DFT results

Na4CdU3N8 (space group R-3m), U on Cd's site | r2SCAN with HSE06 band edges (remark: Its formation energy is below zero at every Fermi level, so either the crystal takes up this defect in bulk, or a competing phase that would limit it isn't listed) | transition level ε(+4/+3) measured from the VBM: 0.55 eV | transition level ε(+4/+3) measured down from the CBM: 1.73 eV | transition level ε(+1/0) measured from the VBM: 1.13 eV | donor ionization energy (+1/0): 1.14 eV
ScBr2I (space group C2/m, #12) | r2SCAN (remark: doubtful: the gap is so narrow that the bands may be crossed or inverted) | calculated bandgap: 0.12 eV
ZnAg2Sr5 (space group I4/mcm, #140) | r2SCAN | V/N: 36.0 Å^3/atom
Ca2YPaN4 (space group P2/m) | HSE06 | calculated minimum direct band gap: 2.35 eV | calculated Eg^SOC: 2.13 eV | calculated direct band gap with SOC: 2.22 eV
InCu2Mg2 (space group C2/m, #12) | r2SCAN | main component Vzz of the EFG tensor at Mg: -0.50 ×10²¹ V/m² | asymmetry parameter η of the Mg EFG tensor: 0.76 | absolute value of the nuclear quadrupole coupling constant of magnesium: 2.42 MHz | position of the highest-frequency peak in the magnesium NQR spectrum: 0.665 MHz | main component Vzz of the EFG tensor at Cu: 4.42 ×10²¹ V/m² | asymmetry parameter η of the Cu EFG tensor: 0.58
AlAu6Ag5 (space group Cmmm, #65) | r2SCAN | E_f: -0.12 eV per atom
BeCdZn2S4 (space group R3m), -1.5% biaxial strain in the (0001) plane | TPSS | calculated Eg (direct): 1.817 eV
ordered Cd0.5Hg0.5S (space group Pmc2_1, #26), point defect As(S) (site 2 of 2), 1 in 16 | r2SCAN+SOC (remark: doubtful: it includes the strain energy of another functional's geometry) | energy of substitution: 2.01 eV